* cubic ScIrPtAl (F-43m): DFT-r2SCAN E above hull 102 meV/atom, cohesive energy 6.18 eV/atom, N(EF) 0.54 per eV per atom, Sommerfeld parameter γ from the bare DOS at EF 5.04 mJ/(mol K²), calculated density 12.32 g/cc, spin-orbit-corrected formation energy per atom -1.050 eV/atom
* SrLaCoH6 (F-43m): PBEsol+DMFT electronic specific-heat coefficient γ 24.534 mJ/(mol K²)
* GeTiO4 (Cmmm): PET-OMAD-S (machine-learned potential) wavenumber of the lowest-lying optical phonon at the Brillouin zone centre (negative if imaginary) 110.2 1/cm, orientation-averaged linear thermal expansion coefficient αL(300 K) 6.515 10⁻⁶/K, Grüneisen coefficient at a temperature of 300 K 1.377, Cp (300 K) 110.22 J/(mol K), entropy at 298.15 K 94.98 J/(mol K)
* hexagonal Y3IrPd2Al3 (P-62m): DFT-r2SCAN E above hull 8 meV/atom, cohesive energy 5.21 eV/atom, N(EF) 0.53 per eV per atom, Sommerfeld parameter γ from the bare DOS at EF 11.25 mJ/(mol K²), calculated density 7.06 g/cc, spin-orbit-corrected formation energy per atom -0.938 eV/atom